| Formula | Space group | System | Functional | Remark | B_0 [GPa] |
|---|---|---|---|---|---|
| MnSb₂ | Pa3̄ | - | r2SCAN meta-GGA | - | 60 |
| monoclinic Mg₂B₂O₅ | - | - | r2SCAN meta-GGA | - | 130 |
| ordered Rb₂PtSTe₀.₅Se₀.₅ | Cm | - | PET-OMAD-S (machine-learned potential) | - | 30 |
| KPb2Cl5 | P21/c | - | PBE, Reuss's bound, as under hydrostatic pressure | it relaxed far from the starting structure | 14 |
| Ni₄CoCu₃O₈ | R3̄m | - | CHGNet 0.3.0 (machine-learned potential) | - | 158 |
| IrAu₃Zn₄ | P4/mmm | - | r2SCAN meta-GGA | - | 153 |
| CaOF | C2/m | - | PBEsol+D3(BJ)-ATM | - | 97 |
| Mg₂PdAg | P4/mmm | - | r2SCAN meta-GGA | - | 86 |
| Y₃Co₃Si₇ | Amm2 | - | r2SCAN meta-GGA | - | 133 |
| Ni5Ir | C2/m | - | r2SCAN meta-GGA | - | 236 |
| MgHg2ZnTe4 | P-4m2 | on the lattice of CdHg2ZnTe4 | HSE06 hybrid DFT | - | 39 |
| AuCu3-type YTl₃ | - | - | r2SCAN meta-GGA | - | 54 |
| Cu7Ag | Cmmm | - | r2SCAN meta-GGA | - | 152 |
| Fe₂Sb₃ | R3̄c | - | rVV10 | doubtful | 92 |
| MnRu₅ | P6̄2m | - | r2SCAN meta-GGA | - | 273 |
| Ti₂IrPdCu₂In₂ | P4̄m2 | - | r2SCAN meta-GGA | - | 158 |
| BaMn₆O₁₂ | C2/m | - | r2SCAN+U | - | 142 |
| Ba₂CuPO | P2₁/m | - | r2SCAN meta-GGA | - | 55 |
| La₂Cu₂Al₃ | C2/m | - | r2SCAN meta-GGA | - | 77 |
| U₂CuNiP₄ | P4̄m2 | SL with (m, n) = (1, 1) | PET-OMat-S (machine-learned potential) | - | 129 |
| MgInBr₃ | Pnma | - | r2SCAN+rVV10 | - | 21 |
| Zr₃STe₅ | P3m1 | - | r2SCAN+rVV10 | - | 28 |
| ScRh₄Al₃ | R3̄m | in the unit cell of ScRh₄Ga₃ | r2SCAN meta-GGA | - | 185 |
| BaSrZnSb2 | Cmc21 | - | PET-OMat-S (machine-learned potential) | - | 31 |